Calculated properties

With HSE06, we obtain for monoclinic neodymium(III) sulfate (C2/c, no. 15) (remark: 4f moments left out) a total magnetic moment of 0.00 μB/formula unit.
With r2SCAN, we obtain for monoclinic GaZnYO₄ (C2/c, no. 15) a net magnetic moment of 0.00 μB per formula unit.
Calculations on orthorhombic Mg₂AsN₃ (Cmc2₁, no. 36) with r2SCAN yield a net moment per formula unit of 0.00 μB.
With LDA, we obtain for BaCaP (Pnma) a total magnetic moment per formula unit of 0.00 μB.
Calculations on trigonal Fe₂CrF₉ (P3̄m1, no. 164) with PBE+U yield a total magnetic moment of 0.00 μB per formula unit.
With r2SCAN, we obtain for monoclinic Pt₂SrAs₂ (P2₁/c, no. 14) a total spin moment of 0.00 μB per formula unit.
With r2SCAN, we obtain for hexagonal AuBaP (P6₃/mmc, no. 194) a total magnetic moment of 0.00 μB per formula unit.
Calculations on TcIr3 (Pm-3m) with r2SCAN yield a net moment of 0.00 μB/formula unit.
Calculations on triclinic diiodine pentoxide (P1̄, no. 2) with r²SCAN+D3 yield a magnetic moment of 0.00 μB/formula unit.
Calculations on monoclinic Ba₂CaB₂O₆ (C2/m, no. 12) with r2SCAN yield a net moment per formula unit of 0.00 μB.
With HSE06, we obtain for trirutile VTa₂O₆ a total spin moment of 0.00 μB/formula unit.
With PBEsol, we obtain for tetragonal Zn₂AuMn (P4/mmm, no. 123) (remark: another spin order may be lower) a total magnetic moment of 2.64 μB/formula unit.
Calculations on rhombohedral PtCrRb₄F₁₂ (R3̄m, no. 166) with PBE (remark: another spin order may be lower) yield a net magnetic moment of 2.00 μB/formula unit.
Calculations on rhombohedral TiSc₄N₄ (R3̄m, no. 166) with r2SCAN yield a total magnetic moment per formula unit of 0.00 μB.
Calculations on NaFe2SbO6 (Pbcm) with r²SCAN+U yield a total magnetic moment per formula unit of 0.00 μB.
Calculations on monoclinic Zr₂Sm₂O₅SeS (C2/m, no. 12) with r2SCAN (remark: 4f moments left out) yield a total magnetic moment per formula unit of 0.00 μB.
Calculations on rhombohedral Eu₂TeS (R3̄m, no. 166) with PBE yield a total spin moment of 13.99 μB per formula unit.
Calculations on orthorhombic FeSbF₈ (Cmme, no. 67) with PBE yield a net magnetic moment of 0.00 μB/formula unit.
With r2SCAN, we obtain for Rb2MgVCl6 (Pmma) a net moment of 0.00 μB per formula unit.
With r²SCAN+rVV10, we obtain for orthorhombic Nb₃Sr₄O₉ (Immm, no. 71) (remark: the magnetic order is undecided) a total spin moment of 0.00 μB per formula unit.
With r2SCAN, we obtain for K2LiAsO4 (P21) a total spin moment of 0.00 μB per formula unit.
Calculations on rhombohedral Gd₄C₂OSe (R3̄m, no. 166) with r2SCAN (remark: the magnetic order is undecided) yield a net moment of 0.00 μB/formula unit.
Calculations on orthorhombic HgTi (Pmma, no. 51) with HSE06 (remark: another spin order may be lower) yield a total magnetic moment of 1.46 μB per formula unit.
Calculations on monoclinic Co₆IrCu₂Ru₆ (Cm, no. 8) with r2SCAN (remark: not the ground state; doubtful: two programs disagree under PBEsol) yield a magnetic moment per formula unit of 16.95 μB.